Computed values

| crystal | case | theory | remark | result |
|---|---|---|---|---|
| CaFe2O4-type BaLa2O4 | O vacancy (V_{O}) diffusion, ion charge: -2, path: the easiest | HSE06 on a learned potential's paths | - | migration energy 0.37 eV |
| Mg1 O1 | O vacancy (V_{O}) diffusion, q=+2 | r2SCAN | not checked against measurements | migration barrier for a nearest-neighbor hop of 2.97 Å 2.22 eV |
| hexagonal La2O3 | interstitial Zn diffusion, q=+2 | RPA+ on r2SCAN's orbitals | The lowest form's or the saddle's largest moves, in the smaller cell and then in HSE06, add up to over 0.8 Å, so HSE06's value is less sure; this method missed its lab check | migration energy within the (0 0 1) plane 0.33 eV |
| rocksalt TaC | diffusion of the Mn_{Ta}-V_{Ta} complex | r2SCAN | The lowest form has the vacancy as far from the guest as the definition allows, so they may repel, and be kept together only by the definition | migration barrier for 3D percolation 4.81 eV; highest saddle-point energy for solute jumps 2.12 eV |